Calculated properties

- Mn(SeO₄)₂ (C2/m, No. 12): r2SCAN+rVV10 and HSE06 frequency of the most intense IR-active phonon 504 1/cm, highest infrared intensity among the vibrational modes 1956 km/mol, sum of infrared (IR) band intensities 6580 km/mol, maximum polar-mode LO frequency ωLO 1036 1/cm
- magnesium tungsten oxide (Pbcn, No. 60): r²SCAN frequency of the most intense IR-active phonon 751 1/cm, highest infrared intensity among the vibrational modes 902 km/mol, sum of infrared (IR) band intensities 5928 km/mol, maximum polar-mode LO frequency ωLO 894 1/cm
- C₂H₅CdN₃O₅S (P1̄, No. 2): r2SCAN+rVV10 and r2SCAN frequency of the most intense IR-active phonon 2935 1/cm, highest infrared intensity among the vibrational modes 2958 km/mol, sum of infrared (IR) band intensities 10615 km/mol, maximum polar-mode LO frequency ωLO 3505 1/cm
- antifluorite dimagnesium carbide: r²SCAN frequency of the most intense IR-active phonon 415 1/cm, highest infrared intensity among the vibrational modes 3009 km/mol, sum of infrared (IR) band intensities 3009 km/mol, maximum polar-mode LO frequency ωLO 580 1/cm
- BaSrO₂ (P4/mmm, No. 123): r²SCAN frequency of the most intense IR-active phonon 78 1/cm, highest infrared intensity among the vibrational modes 891 km/mol, sum of infrared (IR) band intensities 2777 km/mol, maximum polar-mode LO frequency ωLO 450 1/cm
- Sr₄LaMn₅O₁₃ (Pm, No. 6): r2SCAN+U and HSE06 frequency of the most intense IR-active phonon 590 1/cm, highest infrared intensity among the vibrational modes 2539 km/mol, sum of infrared (IR) band intensities 22355 km/mol, maximum polar-mode LO frequency ωLO 768 1/cm
- Ca₂YSbO₆ (R3, No. 146): r²SCAN frequency of the most intense IR-active phonon 368 1/cm, highest infrared intensity among the vibrational modes 2397 km/mol, sum of infrared (IR) band intensities 7923 km/mol, maximum polar-mode LO frequency ωLO 728 1/cm
- NiAs-type magnesium selenide: r²SCAN frequency of the most intense IR-active phonon 206 1/cm, highest infrared intensity among the vibrational modes 576 km/mol, sum of infrared (IR) band intensities 879 km/mol, maximum polar-mode LO frequency ωLO 321 1/cm
- Cu₂MgO₄ (I4₁/a, No. 88): r²SCAN frequency of the most intense IR-active phonon 674 1/cm, highest infrared intensity among the vibrational modes 675 km/mol, sum of infrared (IR) band intensities 2650 km/mol, maximum polar-mode LO frequency ωLO 708 1/cm
- Ca₅TiN₄F₂ (Amm2, No. 38): r²SCAN frequency of the most intense IR-active phonon 522 1/cm, highest infrared intensity among the vibrational modes 1678 km/mol, sum of infrared (IR) band intensities 10421 km/mol, maximum polar-mode LO frequency ωLO 706 1/cm
- Gd₇LuO₁₂ (I2₁2₁2₁, No. 24): r2SCAN and HSE06 frequency of the most intense IR-active phonon 263 1/cm, highest infrared intensity among the vibrational modes 2380 km/mol, sum of infrared (IR) band intensities 16361 km/mol, maximum polar-mode LO frequency ωLO 600 1/cm
- NaInSi₂O₆ clinopyroxene: r²SCAN frequency of the most intense IR-active phonon 935 1/cm, highest infrared intensity among the vibrational modes 1272 km/mol, sum of infrared (IR) band intensities 6914 km/mol, maximum polar-mode LO frequency ωLO 1152 1/cm